Calculated properties

Sc2Se2S [Fddd], temperature: 600, bands: hse06, carriers: electrons, doping: 19 by derived from AMSET without the carriers' screening of phonons (r2SCAN's bands fitted to HSE06's, with spin-orbit coupling), and from the phonons' Boltzmann equation (r2SCAN) => n-type zT_max at 600 K with κ<sub>lat</sub> extrapolated from 300 K 0.253